Computed values

formula & symmetry & system & method & remark & result \\
\hline
monoclinic ordered Mg$_{0.5}$Cd$_{0.5}$O & Cm, monoclinic & Li-on-Cd substitution (Li$_{\mathrm{Cd}}$), position 2a, x/a = 0.75, y/b = 0, z/c = 0.23 & r2SCAN with HSE06 band edges & - & 0–0 transition energy for electron capture starting from charge state 0 1.38 eV; reorganization energy for electron capture by the q = 0 defect 0.83 eV; average phonon energy for electron capture in charge state 0 46 meV; HR factor S, lower limit (e⁻ capture, charge state 0) 18.1; classical barrier for nonradiative electron capture in the 0 charge state 0.09 eV \\
hexagonal CsCdBr$_{3}$ (cesium cadmium bromide) & P6$_{3}$/mmc, hexagonal & Ag-on-Cd substitution (Ag$_{\mathrm{Cd}}$) & r2SCAN+rVV10 with HSE06 band edges & - & 0–0 transition energy for electron capture starting from charge state 0 2.76 eV; reorganization energy for electron capture by the q = 0 defect 0.86 eV; average phonon energy for electron capture in charge state 0 15 meV; HR factor S, lower limit (e⁻ capture, charge state 0) 56.9; classical barrier for nonradiative electron capture in the 0 charge state 1.05 eV; peak photon energy emitted if electron capture by the 0 charge state is radiative 1.90 eV \\
YAG garnet & - & Ta-on-Al substitution (Ta$_{\mathrm{Al}}$), position 16a, x/a = 0, y/b = 0, z/c = 0 & DFT-HSE06 & - & ZPL (h⁺ capture at q = +1) 4.56 eV; relaxation energy E$_{rel}$ (hole capture, initial charge +1) 1.14 eV; mean phonon energy E$_{ph}$ for capture of a hole by the +1 charge state 85 meV; lower bound on the HR factor for hole capture at charge +1 13.5; ΔE$_{b}$ (classical, nonradiative hole capture, q = +1) 2.55 eV; E$_{em}$ (radiative h⁺ capture, initial charge +1) 3.41 eV \\
half-Heusler ZrCoBi & - & Zr vacancy (V$_{\mathrm{Zr}}$) & r2SCAN with HSE06 band edges & further charges may be stable & 0–0 transition energy for electron capture starting from charge state 0 0.73 eV; reorganization energy for electron capture by the q = 0 defect 0.14 eV; average phonon energy for electron capture in charge state 0 21 meV; HR factor S, lower limit (e⁻ capture, charge state 0) 7.0; classical barrier for nonradiative electron capture in the 0 charge state 0.61 eV; peak photon energy emitted if electron capture by the 0 charge state is radiative 0.59 eV \\
ScGa3N4 & Cm & V on Sc's site & r2SCAN with HSE06 band edges & further charges may be stable & ZPL (h⁺ capture at q = +1) 1.84 eV; relaxation energy E$_{rel}$ (hole capture, initial charge +1) 0.56 eV; mean phonon energy E$_{ph}$ for capture of a hole by the +1 charge state 82 meV; lower bound on the HR factor for hole capture at charge +1 6.8; ΔE$_{b}$ (classical, nonradiative hole capture, q = +1) 0.73 eV; E$_{em}$ (radiative h⁺ capture, initial charge +1) 1.28 eV \\
YAP (yttrium orthoaluminate) & - & O vacancy (V$_{\mathrm{O}}$), Wyckoff 4c, x = 0.48, y = 0.25, z = 0.58 & DD-RSH-CAM & further charges may be stable & 0–0 transition energy for electron capture starting from charge state +2 4.50 eV; reorganization energy for electron capture by the q = +2 defect 1.30 eV; average phonon energy for electron capture in charge state +2 66 meV; HR factor S, lower limit (e⁻ capture, charge state +2) 19.8; classical barrier for nonradiative electron capture in the +2 charge state 1.97 eV; peak photon energy emitted if electron capture by the +2 charge state is radiative 3.20 eV \\
tetragonal AgIn$_{5}$Se$_{8}$ & P$\bar{4}$2m, tetragonal & Se on the In site (Se$_{\mathrm{In}}$), Wyck. pos. 4m, x/a = 0, y/b = 0.5, z/c = 0.25 & r2SCAN+rVV10 with HSE06 band edges & - & ZPL (h⁺ capture at q = -1) 0.75 eV; ΔE$_{b}$ (classical, nonradiative hole capture, q = -1) 0.14 eV \\
fergusonite holmium tantalate & C2/c, monoclinic & Cl-on-O substitution (Cl$_{\mathrm{O}}$), 8f (0.16, 0.29, 0.66) & r2SCAN with HSE06 band edges & further charges may be stable & ZPL (h⁺ capture at q = 0) 4.23 eV; relaxation energy E$_{rel}$ (hole capture, initial charge 0) 1.06 eV; mean phonon energy E$_{ph}$ for capture of a hole by the 0 charge state 65 meV; lower bound on the HR factor for hole capture at charge 0 16.3; ΔE$_{b}$ (classical, nonradiative hole capture, q = 0) 2.38 eV; E$_{em}$ (radiative h⁺ capture, initial charge 0) 3.17 eV \\
cubic Sr$_{6}$SnO$_{8}$ & Fm$\bar{3}$m, cubic & Al-on-Sn substitution (Al$_{\mathrm{Sn}}$) & r2SCAN with HSE06 band edges & further charges may be stable & 0–0 transition energy for electron capture starting from charge state 0 2.39 eV; reorganization energy for electron capture by the q = 0 defect 1.25 eV; average phonon energy for electron capture in charge state 0 50 meV; HR factor S, lower limit (e⁻ capture, charge state 0) 25.0; classical barrier for nonradiative electron capture in the 0 charge state 0.26 eV; peak photon energy emitted if electron capture by the 0 charge state is radiative 1.15 eV \\
cubic ordered In$_{0.125}$Ga$_{0.875}$As & F$\bar{4}$3m, cubic & Fe-on-Ga substitution (Fe$_{\mathrm{Ga}}$), on the 24g position, fractional coordinates 0.0, 0.25, 0.25 & r2SCAN with HSE06 band edges & - & ZPL (h⁺ capture at q = -1) 0.61 eV; relaxation energy E$_{rel}$ (hole capture, initial charge -1) 0.05 eV; E$_{em}$ (radiative h⁺ capture, initial charge -1) 0.56 eV; free-to-bound emission linewidth at 300 K (hole capture in charge state -1) 0.12 eV \\
zinc-blende gallium phosphide & - & Ga on the P site (Ga$_{\mathrm{P}}$) & DFT-HSE06 & - & 0–0 transition energy for electron capture starting from charge state 0 1.32 eV; reorganization energy for electron capture by the q = 0 defect 0.35 eV; average phonon energy for electron capture in charge state 0 30 meV; HR factor S, lower limit (e⁻ capture, charge state 0) 11.7; classical barrier for nonradiative electron capture in the 0 charge state 0.68 eV; peak photon energy emitted if electron capture by the 0 charge state is radiative 0.97 eV \\
δ-GeS2 & I41/acd & Cl on S's site, site 16d at 0 0.25 0.01 & r2SCAN+rVV10 with HSE06 band edges & - & ZPL (h⁺ capture at q = 0) 1.94 eV; relaxation energy E$_{rel}$ (hole capture, initial charge 0) 0.96 eV; mean phonon energy E$_{ph}$ for capture of a hole by the 0 charge state 23 meV; lower bound on the HR factor for hole capture at charge 0 41.0; ΔE$_{b}$ (classical, nonradiative hole capture, q = 0) 0.25 eV; E$_{em}$ (radiative h⁺ capture, initial charge 0) 0.98 eV \\
monoclinic Sr$_{3}$ScP$_{3}$ & P2$_{1}$/c, monoclinic & Mn-on-Sc substitution (Mn$_{\mathrm{Sc}}$) & r2SCAN+rVV10 with HSE06 band edges & further charges may be stable & 0–0 transition energy for electron capture starting from charge state 0 1.29 eV; reorganization energy for electron capture by the q = 0 defect 0.35 eV; average phonon energy for electron capture in charge state 0 29 meV; peak photon energy emitted if electron capture by the 0 charge state is radiative 0.94 eV \\
tetragonal BaLa$_{2}$PtO$_{5}$ & P4/mbm, tetragonal & Y-on-Ba substitution (Y$_{\mathrm{Ba}}$) & r2SCAN with HSE06 band edges & - & ZPL (h⁺ capture at q = 0) 2.75 eV; relaxation energy E$_{rel}$ (hole capture, initial charge 0) 1.15 eV; mean phonon energy E$_{ph}$ for capture of a hole by the 0 charge state 63 meV; lower bound on the HR factor for hole capture at charge 0 18.3; ΔE$_{b}$ (classical, nonradiative hole capture, q = 0) 0.56 eV; E$_{em}$ (radiative h⁺ capture, initial charge 0) 1.60 eV \\
Tm4O4(BO3)Cl & P21/c & Be on B's site & r2SCAN with HSE06 band edges & - & 0–0 transition energy for electron capture starting from charge state 0 5.38 eV; reorganization energy for electron capture by the q = 0 defect 1.31 eV; average phonon energy for electron capture in charge state 0 61 meV; HR factor S, lower limit (e⁻ capture, charge state 0) 21.6; classical barrier for nonradiative electron capture in the 0 charge state 3.17 eV; peak photon energy emitted if electron capture by the 0 charge state is radiative 4.08 eV \\
rhombohedral KDyS$_{2}$ & R$\bar{3}$m, rhombohedral & K on the Dy site (K$_{\mathrm{Dy}}$) & r2SCAN+rVV10 with HSE06 band edges & further charges may be stable & 0–0 transition energy for electron capture starting from charge state -1 2.26 eV; reorganization energy for electron capture by the q = -1 defect 0.53 eV; average phonon energy for electron capture in charge state -1 23 meV; HR factor S, lower limit (e⁻ capture, charge state -1) 23.3; classical barrier for nonradiative electron capture in the -1 charge state 1.41 eV; peak photon energy emitted if electron capture by the -1 charge state is radiative 1.73 eV \\
orthorhombic Ca$_{2}$Al$_{2}$O$_{5}$ (dicalcium aluminate) & Fmmm, orthorhombic & F-on-O substitution (F$_{\mathrm{O}}$), 8f (0.25, 0.25, 0.25) & r2SCAN with HSE06 band edges & further charges may be stable & ZPL (h⁺ capture at q = -1) 4.85 eV; relaxation energy E$_{rel}$ (hole capture, initial charge -1) 1.51 eV; mean phonon energy E$_{ph}$ for capture of a hole by the -1 charge state 63 meV; lower bound on the HR factor for hole capture at charge -1 24.1; ΔE$_{b}$ (classical, nonradiative hole capture, q = -1) 1.84 eV; E$_{em}$ (radiative h⁺ capture, initial charge -1) 3.33 eV \\
2H-tungsten diselenide & - & Ir-on-W substitution (Ir$_{\mathrm{W}}$) & DFT-HSE06 & - & 0–0 transition energy for electron capture starting from charge state +1 0.83 eV; reorganization energy for electron capture by the q = +1 defect 0.09 eV; average phonon energy for electron capture in charge state +1 19 meV; HR factor S, lower limit (e⁻ capture, charge state +1) 4.6; classical barrier for nonradiative electron capture in the +1 charge state 1.56 eV; peak photon energy emitted if electron capture by the +1 charge state is radiative 0.74 eV \\
trirutile lithium hexafluorogermanate & - & Sb-on-Ge substitution (Sb$_{\mathrm{Ge}}$) & r2SCAN with HSE06 band edges & - & ZPL (h⁺ capture at q = 0) 5.41 eV; relaxation energy E$_{rel}$ (hole capture, initial charge 0) 2.06 eV; mean phonon energy E$_{ph}$ for capture of a hole by the 0 charge state 66 meV; lower bound on the HR factor for hole capture at charge 0 31.2; E$_{em}$ (radiative h⁺ capture, initial charge 0) 3.35 eV \\
gamma-gallium selenide & - & Br-on-Se substitution (Br$_{\mathrm{Se}}$), position 3a, x/a = 0, y/b = 0, z/c = 0.29 & r2SCAN+rVV10 with HSE06 band edges & - & ZPL (h⁺ capture at q = 0) 1.21 eV; relaxation energy E$_{rel}$ (hole capture, initial charge 0) 0.73 eV; mean phonon energy E$_{ph}$ for capture of a hole by the 0 charge state 16 meV; lower bound on the HR factor for hole capture at charge 0 46.8; ΔE$_{b}$ (classical, nonradiative hole capture, q = 0) 0.08 eV; E$_{em}$ (radiative h⁺ capture, initial charge 0) 0.48 eV \\
tetragonal Sr$_{2}$TeF$_{2}$ & I4/mmm, tetragonal & native Te interstitial (Te$_{\mathrm{i}}$) & r2SCAN with HSE06 band edges & further charges may be stable & 0–0 transition energy for electron capture starting from charge state -1 0.20 eV; reorganization energy for electron capture by the q = -1 defect 0.59 eV; average phonon energy for electron capture in charge state -1 28 meV; HR factor S, lower limit (e⁻ capture, charge state -1) 20.9; classical barrier for nonradiative electron capture in the -1 charge state 0.06 eV \\
Ruddlesden-Popper SrLa$_{2}$Al$_{2}$O$_{7}$ & - & Al on the La site (Al$_{\mathrm{La}}$) & r2SCAN with HSE06 band edges & - & 0–0 transition energy for electron capture starting from charge state +1 3.48 eV; reorganization energy for electron capture by the q = +1 defect 1.21 eV; average phonon energy for electron capture in charge state +1 49 meV; HR factor S, lower limit (e⁻ capture, charge state +1) 24.7; classical barrier for nonradiative electron capture in the +1 charge state 1.07 eV; peak photon energy emitted if electron capture by the +1 charge state is radiative 2.27 eV \\
rhombohedral Rb$_{2}$Cd(SeO$_{3}$)$_{2}$ & R$\bar{3}$m, rhombohedral & Cd on the Rb site (Cd$_{\mathrm{Rb}}$) & r2SCAN with HSE06 band edges & - & ZPL (h⁺ capture at q = 0) 2.91 eV; relaxation energy E$_{rel}$ (hole capture, initial charge 0) 1.22 eV; mean phonon energy E$_{ph}$ for capture of a hole by the 0 charge state 34 meV; lower bound on the HR factor for hole capture at charge 0 36.4; ΔE$_{b}$ (classical, nonradiative hole capture, q = 0) 0.58 eV; E$_{em}$ (radiative h⁺ capture, initial charge 0) 1.68 eV \\
orthorhombic ordered MgTe$_{0.75}$S$_{0.25}$ & Pmn2$_{1}$, orthorhombic & S vacancy (V$_{\mathrm{S}}$) & r2SCAN+rVV10 with HSE06 band edges & further charges may be stable & 0–0 transition energy for electron capture starting from charge state +2 1.95 eV; reorganization energy for electron capture by the q = +2 defect 1.14 eV; average phonon energy for electron capture in charge state +2 13 meV; HR factor S, lower limit (e⁻ capture, charge state +2) 87.4; classical barrier for nonradiative electron capture in the +2 charge state 0.14 eV; peak photon energy emitted if electron capture by the +2 charge state is radiative 0.81 eV \\